{"compound": "CuRbS3Sc", "space_group": "No. 63", "method": "HSE06", "max. abs. magnetic moment per Cu atom (within atomic spheres) [μ_B]": 0.46, "max. abs. magnetic moment per S atom (within atomic spheres) [μ_B]": 0.14}
{"compound": "PbSe5Sn4", "space_group": "No. 87", "system": "under 8 GPa", "method": "r²SCAN", "lowest optical phonon frequency at Γ (imaginary shown as negative) [cm-1]": 44.25}
{"compound": "C12H32Cl2CuN4O8", "space_group": "No. 2", "method": "r²SCAN+rVV10", "electron density-of-states effective mass [m₀]": 9.6, "effective density of states for electrons at T = 300 K [per cm³]": 7.5e+20, "E(next same-spin CB) − E(lowest CB) [eV]": 3.09, "exchange splitting between the conduction band minima of the two spin channels [eV]": 3.08, "effective mass of holes [m₀]": 40, "hole DOS mass mdh [m₀]": 10}
{"compound": "C2N6Zr7(100) slab", "space_group": "No. 212", "method": "PBEsol", "work function Φ [eV]": 3.15}
{"compound": "CaCo2P2", "space_group": "No. 139", "method": "r²SCAN", "dω_max/dP [cm-1/GPa]": 3.9, "Grüneisen parameter of the highest-frequency mode": 0.99, "lowest Grüneisen parameter among modes from 50 cm-1 upward": 0.99, "K [GPa]": 95}
{"compound": "BiKTe2", "space_group": "No. 166", "method": "r²SCAN+rVV10", "energy above the hull (EAH) [meV per atom]": 0.0, "cohesive energy [eV per atom]": 2.85, "volumetric mass density [g/cm³]": 5.75, "ΔHf (incl. SOC) [eV per atom]": -0.665}
{"compound": "O6PtSbSr", "space_group": "No. 149", "method": "r²SCAN", "remark": "without LO-TO splitting", "ω_max(Γ) [cm-1]": 656}
{"compound": "In2MgTi", "space_group": "No. 123", "method": "r²SCAN", "phonon cutoff frequency [cm-1]": 255, "phonon band centre [cm-1]": 155, "Debye temperature from the first moment of the phonon density of states [K]": 297, "widest gap in the phonon density of states [cm-1]": 0, "vibrational zero-point energy [meV per atom]": 28.8, "specific heat cv at 298 K [kJ/(kg K)]": 0.314}
{"compound": "C10H10N4O2", "space_group": "No. 2", "method": "r²SCAN", "r2SCAN band gap before spin-orbit correction [eV]": 2.48}
{"compound": "PScTe", "space_group": "No. 62", "method": "r²SCAN", "computed band gap Eg [eV]": 0.00}
{"compound": "P31c Si3N4(10-10) deposited on Fddd BaAu2P4(001)", "method": "r²SCAN+rVV10", "shortest interatomic distance across the interface [Å]": 1.66}
{"compound": "AgAsS2", "space_group": "No. 14", "method": "r²SCAN+rVV10", "closest As–S contact distance [Å]": 2.24, "closest Ag–S contact distance [Å]": 2.37}
{"compound": "Au6Ca2Cu", "space_group": "No. 164", "method": "r²SCAN", "Ca-3d N(EF) per eV per Ca atom": 0.32, "Cu-3d N(EF) per eV per Cu atom": 0.13, "Au-5d N(EF) per eV per Au atom": 0.12}
{"compound": "CoMg2Pd9", "space_group": "No. 123", "method": "r²SCAN", "V/N [Å^3/atom]": 14.9}
{"compound": "Bi2CoO6Pd", "space_group": "No. 14", "method": "r²SCAN+U", "elastic tensor component C11 [GPa]": 164, "elastic tensor component C12 [GPa]": 80.2, "elastic tensor component C13 [GPa]": 54.9, "elastic tensor component C22 [GPa]": 175, "elastic tensor component C23 [GPa]": 94.7, "elastic tensor component C33 [GPa]": 175}
{"compound": "MoFe2B", "space_group": "Cmcm", "method": "r²SCAN", "ρλ along the worst axis [×10⁻¹⁶ Ω m²]": 26.0}
{"compound": "VHf2S2Se4", "space_group": "C2", "method": "r²SCAN+rVV10", "net magnetization [Bohr magnetons per atom]": 0.12}
{"compound": "F2N2Zn", "space_group": "No. 164", "method": "r²SCAN+rVV10", "ratio of bulk modulus to shear modulus": 2.92, "compressional wave velocity [km/s]": 3.61, "transverse sound velocity [km/s]": 1.75, "average acoustic velocity [km/s]": 1.97, "θD [K]": 245, "minimum lattice thermal conductivity [W/m·K]": 0.69}
{"compound": "La2Zr2O7", "space_group": "C2/m", "method": "r²SCAN", "electron Fröhlich coupling constant": 2.08, "electron polaron binding energy [meV]": 146, "polaron effective mass m*p (electron) [m₀]": 0.82, "Fröhlich electron-phonon coupling parameter for holes": 4.02, "hole polaron binding energy [meV]": 292}
{"compound": "rock-salt scandium monoselenide", "space_group": "No. 225", "system": "T = 300 K", "method": "r²SCAN", "median MFP of heat-carrying phonons [nm]": 17, "median heat-carrier speed [km/s]": 3.0, "median relaxation time of heat-carrying phonons [ps]": 4.5}
{"compound": "Ti3O3N2", "space_group": "Cm", "method": "r²SCAN", "F_vib including zero-point energy at 50 K [meV per atom]": 76, "F_vib including zero-point energy at 100 K [meV per atom]": 75, "F_vib including zero-point energy at 200 K [meV per atom]": 69, "F_vib including zero-point energy at 298 K [meV per atom]": 56, "F_vib including zero-point energy at 600 K [meV per atom]": -17, "F_vib including zero-point energy at 1000 K [meV per atom]": -169}
{"compound": "Al3C3U", "space_group": "No. 194", "method": "r²SCAN", "net magnetization [Bohr magnetons per atom]": 0.00}
{"compound": "FeGa2Mn", "space_group": "No. 225", "method": "HSE06", "V/N [Å^3/atom]": 14.7}
{"compound": "N2TiV", "space_group": "No. 123", "method": "r²SCAN", "Ti-3d N(EF) per eV per Ti atom": 0.32, "V-3d N(EF) per eV per V atom": 0.81, "N-2p N(EF) per eV per N atom": 0.095}
{"compound": "AgCoF8Ni2", "space_group": "No. 65", "method": "r²SCAN+U", "E_form [eV per atom]": -2.05}
{"compound": "Co2NiSn2", "space_group": "No. 187", "method": "HSE06", "remark": "not the ground state; doubtful: the run may have ended in a false, metastable or unconverged electronic or spin state", "lowest optical phonon frequency at Γ (imaginary shown as negative) [cm-1]": -225.0}
{"compound": "LiCrGeS3", "space_group": "P21/m", "method": "r²SCAN+rVV10", "V/N [Å^3/atom]": 17.8}
{"compound": "F12NaNi3Rb4", "space_group": "No. 229", "method": "r²SCAN+U", "N(EF) [per eV per atom]": 0.23}
{"compound": "Fe4HfSi2", "space_group": "No. 58", "system": "double counting: fixed, bands: r2scan, kelvin: 600", "method": "r²SCAN+DMFT at 600 K with a fixed double counting", "magnetic-ion contribution to the states at the poorer edge of the DMFT gap (0 if there is no gap or a wide band sets it) [%]": 0.00}
{"compound": "Ba2O7PV", "space_group": "No. 8", "method": "HSE06", "computed band gap Eg [eV]": 4.93}
{"compound": "B4CeNi", "space_group": "No. 139", "system": "neutral V_Ce center (21-fold site), 24-atom supercell, elemental reference states", "method": "HSE06", "remark": "doubtful: it includes the strain energy of another functional's geometry", "defect formation enthalpy ΔHf [eV]": 5.44}
{"compound": "FeMn2Si", "space_group": "No. 216", "method": "HSE06", "remark": "doubtful", "net magnetization [Bohr magnetons per atom]": 0.50}